Li2SmErSe4 in P2/m | HSE06 (remark: 4f levels left out) | calculated min. direct gap 2.28 eV
Na3MgBiSe in Cc | HSE06 | calculated min. direct gap 1.20 eV